La2Ni2O3N (Fmmm)
functional: GAM
magnetic moment: 0.13 μB/atom

LaTaON2 (Pmc2_1)
functional: HSE06 hybrid DFT
computed band gap: 2.02 eV
lab value: LaTaON2 (phase not stated): optical gap 2.0 eV (powder, diffuse reflectance onset)

La4SiTe2S (P2/m)
functional: r2SCAN+rVV10
mean Bader charge (La): 1.55 e
mean Bader charge (Si): -1.96 e
mean Bader charge (Te): -1.34 e
mean Bader charge (S): -1.54 e

AlB2-type YbB2(0001) surface, half a layer of Yb termination above 2 B
functional: r2SCAN meta-GGA
work function: 2.96 eV

SrIr2Si2 (I4/mmm)
functional: r2SCAN meta-GGA
density: 9.83 g/cm³
energy above competing phases: -122 meV/atom
cohesive energy: 6.02 eV/atom
states at Fermi level: 0.24 per eV per atom

V12Ge3P (Pmmm)
functional: r2SCAN meta-GGA
volume: 13.0 Å³/atom

HfNbFe2 (Fm-3m)
functional: r2SCAN meta-GGA
unscreened plasma energy of free electrons: 3.90 eV
lowest plasmon: 20.03 eV
sunlight absorbed by an opaque piece: 41 %
daylight through a 10 nm film: 17 %
mean interband ε2 from 800 to 2500 nm: 37

RhCu3 (I4/mmm)
functional: DFT-LDA
density of states within about 0.2 eV of the Fermi level: 0.678 states/eV per atom
mean Fermi velocity: 2.219 10⁵ m/s

BaPdTeO6 (P312), Sb on Te's site
functional: r2SCAN with HSE06 band edges
emission width at 300 K (electron capture at charge 0): 0.35 eV

SnTe2(0001) surface (P-3m1)
functional: r2SCAN+rVV10
surface energy: 0.19 J/m2

Rb2KPu3O12 (R-3m)
functional: r2SCAN+U
volume: 17.5 Å³/atom

Hf8Ni4As3P (Cm), +0.75% biaxial strain in the (001) plane
functional: r2SCAN meta-GGA
volume: 16.9 Å³/atom